Computed values

Mg<sub>2</sub>SiC<sub>2</sub> in Ibam by HSEsol -> unit cell volume 231.4 Å³, number of atoms in the cell 20
Na<sub>2</sub>SnZrSe<sub>2</sub>S<sub>2</sub> in P2/m by SevenNet-l3i5 (machine-learned potential) -> cell volume 196.5 Å³, number of atoms in the cell 8
SeO<sub>2</sub> (selenium(IV) oxide) in Ama2 by r²SCAN -> volume of the unit cell (Z = 4) 177.0 Å³, volume per atom 14.75 Å³
Cu6InBi in Pmm2 by PBE -> unit cell volume (8 atoms) 124.4 Å³, volume per atom 15.55 Å³
2H delafossite copper(I) aluminate by r²SCAN -> unit-cell volume 79.20 Å³, number of formula units Z 2
WGeSi in I4mm by PBE -> unit cell volume 87.31 Å³, number of atoms in the cell 6
PdPt<sub>3</sub>Ge<sub>2</sub>Si<sub>2</sub> in Pm by PET-OMat-S (machine-learned potential) -> unit cell volume 128.3 Å³, number of formula units Z 1, volume per atom 16.04 Å³
LiZnInF<sub>6</sub> in P321 by r²SCAN -> conventional cell volume 316.7 Å³, number of formula units Z 3, volume per atom 11.73 Å³
Ba<sub>2</sub>TiSnO<sub>6</sub> in Fm-3m by SevenNet-l3i5+D3(BJ) (machine-learned potential) -> unit-cell volume (40 atoms) 545.1 Å³
TiNb<sub>2</sub>Cd in P4<sub>2</sub>/mmc by PBEsol -> cell volume V 141.3 Å³, number of atoms in the cell 8
delafossite silver gallate in R-3m by r2SCAN+D4 -> unit cell volume (hexagonal axes, 12 atoms) 142.8 Å³, volume per atom 11.90 Å³
C14 Be2V in P63/mmc by r²SCAN -> unit cell volume 115.5 Å³, number of atoms in the cell 12
CuNb<sub>2</sub>Te<sub>4</sub> in Pm by r2SCAN+rVV10 -> volume of the unit cell (Z = 1) 171.3 Å³
In<sub>2</sub>NSb in P-4m2 by TPSS -> unit cell volume (4 atoms) 97.46 Å³, volume per atom 24.37 Å³
TaCu<sub>2</sub>Co<sub>3</sub>Al<sub>3</sub> in Amm2 by EAM (force field) (remark: doubtful: it relaxed to a cell whose proportions differ from the given one's by over 8%) -> cell volume 250.8 Å³, number of atoms in the cell 18, volume per atom 13.93 Å³
YBiCo2Se5 in Cm, no. 8 by r2SCAN+rVV10 -> unit-cell volume 466.9 Å³, number of atoms in the cell 18